Calculated properties

Formula, Symmetry, System, Functional, Remark, Result, expt.
Ti2Mo2N3, No. 139, -, r2SCAN+SOC, -, volume per atom 11 Å³ per atom, -
ZnGaSnSb3, No. 44, -, r2SCAN with spin–orbit coupling, "The undoped crystal's own electrons and holes change the coefficient by 10 μV/K or more up to 10¹⁹ per cm³ at 300 K, up to 10²⁰ at 600 K and up to 10²⁰ at 900 K, and the second set's often at heavier doping and lower temperature too. Those values, of which some even have their sign reversed, hang on the gap, and on giving electrons and holes the same relaxation time. r2SCAN can close a real gap", undoped electrical conductivity over relaxation time along the c axis at 300 K 0.81 ×10¹⁸ per Ω m s; undoped electrical conductivity over relaxation time along the c axis at 600 K 2.9 ×10¹⁸ per Ω m s; undoped electrical conductivity over relaxation time along the c axis at 900 K 6.0 ×10¹⁸ per Ω m s, -
FeAl2O4 spinel, -, -, PBE, -, Fe spin moment 3.16 μ_B, -
Zn0.75Cd0.25SnAs2, No. 122, configurationally random alloy, r2SCAN+rVV10, -, volume per atom 26 Å³ per atom, -
FeSnF4, No. 15, -, HSE06, -, largest absolute integrated magnetization in any Fe atomic sphere 3.44 μ_B, -
Bi3Ga5O12, Ia-3d, "V on Ga's site, site 24d at 0.38 0 0.25, in the growth that favours it most", r2SCAN with HSE06 band edges, further charges may be stable, charge-state +2 formation energy (E_F at the VB maximum) -3.27 eV; charge-state 0 formation energy (E_F at the VB maximum) 1.88 eV, -
ZnMnIn4S8, No. 8, -, r2SCAN+rVV10, -, max. atomic-sphere spin moment m_s 4.33 μ_B, -
LiBS3, No. 62, -, r2SCAN+rVV10, -, calculated direct gap E_g^dir 1.68 eV, -
LaAl(PO4)2, No. 147, at 600 kelvin, r2SCAN, -, κ_L 2.0 W/(m·K); lattice thermal conductivity without isotope scattering 2.0 W/(m·K); polycrystalline lattice thermal conductivity (100 nm grain size) 1.9 W/(m·K); thermal diffusivity of the lattice 0.65 mm²/s; isochoric heat capacity per unit volume 3.06 MJ/(m³ K); heat-capacity-weighted mean anharmonic linewidth relative to frequency (%) 7.1, -
Ti4MoNi, No. 123, -, PBEsol, -, volume per atom 15 Å³ per atom, -
PbO2, No. 58, "S-for-O substitution (S(O)), site fraction 1/16", HLE17, -, calculated electronic gap between occupied and empty levels 0.192 eV, -
BaCaGe3, No. 63, -, r2SCAN, -, absolute value of eQV_zz/h at the calcium nucleus 0.147 MHz; highest Ca NQR frequency 0.031 MHz, -
KNiRhBr6, No. 149, -, r2SCAN+U+rVV10, -, K 3p orbital occupancy per atom 6.0; VBM-referenced center of mass of the occupied K 3p partial DOS -12.69 eV; Ni 3d orbital occupancy per atom 8.3; VBM-referenced center of mass of the occupied Ni 3d partial DOS -3.64 eV; Rh 4d orbital occupancy per atom 7.8; VBM-referenced center of mass of the occupied Rh 4d partial DOS -1.94 eV, -
PdTe, F-43m, -, PBEsol, -, E_form -0.1 eV atom⁻¹, PdTe (P63/mmc): formation enthalpy = -39 kJ/mol (298 K)
Ba4Nb25O40, No. 10, -, r2SCAN, -, Fermi-level DOS projected onto Ba 5d orbitals (per eV per Ba atom) 0.021; Fermi-level DOS projected onto Nb 4d orbitals (per eV per Nb atom) 0.37; Fermi-level DOS projected onto O 2p orbitals (per eV per O atom) 0.050, -
Bi2CmO4Cl, No. 123, -, r2SCAN, -, energy above the ground-state hull 0.0 meV atom⁻¹; cohesive energy 4.74 eV atom⁻¹; ρ 9.13 g/cc; total magnetization 0.00 μB per formula unit; spin-orbit-corrected formation energy per atom -1.998 eV atom⁻¹, -
Sc4RuIr2Sn, No. 166, -, r2SCAN, -, rigidity modulus 56.8 GPa; E-modulus 150 GPa; Poisson's ratio 0.32; ρ 9.16 g/cc; bulk modulus of elasticity 139 GPa; A^U 0.53, -
Pu2Cl5, No. 15, -, HSE06, -, calculated band gap 0.4 eV, -
C18H34B2FeN2, P-1, -, r2SCAN+rVV10, -, mean N Bader volume 8.1 Å^3; mean H Bader volume 7.0 Å^3; mean Fe Bader volume 10.1 Å^3; mean B Bader volume 2.7 Å^3; mean C Bader volume 9.8 Å^3, -
Y8CoSn2, No. 12, -, r2SCAN, -, absolute value of the spin moment μ_S at the Co site (SOC included) 0.89 μ_B, -
GaCrWO6, No. 102, -, r2SCAN+U, -, m_e* in the ab plane 2.6 m₀; electron effective mass along c 2.1 m₀, -
Rb3Ba2CeO6, No. 12, -, r2SCAN, -, Curie point T_c 74 K; magnetic transition temperature (MFA) 106 K; asymptotic Curie temperature 106 K; magnon energy bandwidth 610 meV, -
glassy Hf33.33O66.67, -, electrons trapped by the film itself, HSE06, this method missed its lab check; a learned potential made the glass, "trap level σ over sites (vertical transition -1 → 0, energies from E_v) 0.14 eV; trap level σ over sites (vertical transition -2 → -1, energies from E_v) 0.36 eV", -
In4AsP3, Amm2, -, r2SCAN+rVV10, -, rigidity modulus 32 GPa; E-modulus 84 GPa, -